First-principles data

formula; symmetry; system; method; remark; result; measured
orthorhombic silicon diphosphide; Pbam; point defect v_P, site 4g at 0.17 0.3 0; r²SCAN+rVV10 with HSE06 band edges; further charges may be stable; "no-phonon line energy for hole trapping by the defect in charge state -1 1.12 eV; relaxation energy E_rel (hole capture, initial charge -1) 0.22 eV; mean phonon energy of the q → q + 1 hole-capture transition with q = -1 37 meV; lower bound on the Huang–Rhys factor S for hole capture in charge state -1 5.8; classical activation barrier to radiationless hole capture at a centre of charge -1 0.94 eV; peak emission energy Eem for hole capture at charge -1 (if radiative) 0.91 eV"; -
ThCu2P2; P-3m1; -; r²SCAN+SOC; -; "valence-band spin splitting 0.00 meV; k-linear spin-splitting coefficient of the valence band 0.00 eV Å; magnitude of the conduction-band spin splitting 0.00 meV; spin-splitting coefficient α for conduction electrons 0.00 eV Å"; -
CuSiO3·H2O; R-3; -; HSE06 hybrid DFT; -; formation energy from the elements -1.67 eV atom⁻¹; formation enthalpy = -324.8 kcal/mol for CuSiO3(H2O) (dioptase)
Sn4In2Sr3; C2/m; -; r2SCAN meta-GGA; -; "4d-projected local density of states at the Fermi level per eV per strontium atom 0.099; 5s-projected local density of states at the Fermi level per eV per indium atom 0.059; 5p-projected local density of states at the Fermi level per eV per indium atom 0.067; 5s-projected local density of states at the Fermi level per eV per tin atom 0.021; 5p-projected local density of states at the Fermi level per eV per tin atom 0.13"; -
IrLaPN; P4/nmm; -; r2SCAN meta-GGA; -; "elastic tensor component C11 289 GPa; elastic tensor component C12 146 GPa; elastic tensor component C13 105 GPa; elastic tensor component C33 385 GPa; elastic tensor component C44 88.7 GPa; elastic tensor component C66 148 GPa"; -
spinel nickel germanate; -; -; SevenNet-l3i5 (machine-learned potential); -; average volume per atom 10.3 Å3/atom; -
CsAuI4O12; C2; -; r2SCAN meta-GGA; -; electron effective mass m* 5.80 mₑ; -
Au3Ba2P; Pmm2; -; r2SCAN meta-GGA; -; DOS at the Fermi level 0.35 per eV per atom; -